Computed values

Calculations on a vacancy of O next to interstitial H in monoclinic HfO2 (P21/c) with PBE0 (remark: at or just beyond a band edge in HSE06) yield a (2−/3−) CTL above the VBM of 6.16 eV and a (2−/3−) CTL below the CBM of 0.29 eV. With r2SCAN with HSE06 band edges, we obtain for a zirconium-for-lanthanum substitution in Ba2LaTaO6 (C2/m, monoclinic) (remark: further charges may be stable) a (1+/0) CTL above the VBM of 4.95 eV.